Simulation summary

At the r2SCAN+rVV10 level, Cs2Sr2AsP [P4mm] shows an in-plane electron effective mass m*ab of 0.26 m0 and an effective electron mass in the c direction of 0.37 m0.
At the r2SCAN+U level, Fe2ScO2(BO3) [Pbam] shows an effective mass of electrons along the crystallographic b axis of 2.3 m0, an effective electron mass in the c direction of 2.6 m0 and an electron effective mass along the a axis of 3.2 m0.
According to r2SCAN+rVV10, H2S [Pbcm] has an effective mass of electrons along the crystallographic b axis of 0.33 m0, an electron effective mass along the a axis of 0.68 m0 and an effective electron mass in the c direction of 7.0 m0.
According to r2SCAN+rVV10, RbNa2GaI4 [P2/m] has an effective mass of electrons along the crystallographic b axis of 0.40 m0, an effective electron mass in the c direction of 0.41 m0 and an electron effective mass perpendicular to the bc plane of 2.5 m0.
At the DFT-r2SCAN level, BaAgZnF7 [P2_1/c] shows an electron effective mass along the a axis of 6.6 m0.
At the r2SCAN+rVV10 level, Al(C4O4)(OH)·3H2O [P-1] shows an effective mass of electrons at an angle of 10° to [1−11] of 17 m0 and an effective mass of electrons at an angle of 15° to [011] of 25 m0.
According to r2SCAN+rVV10, CsAuTe [Pmma] has an electron effective mass along the a axis of 0.18 m0, an effective mass of electrons along the crystallographic b axis of 0.62 m0 and an effective electron mass in the c direction of 0.79 m0.
According to DFT-r2SCAN, Tb2GeTaN5 [Cmc2_1] has an electron effective mass along the a axis of 0.19 m0, an effective electron mass in the c direction of 0.71 m0 and an effective mass of electrons along the crystallographic b axis of 1.0 m0.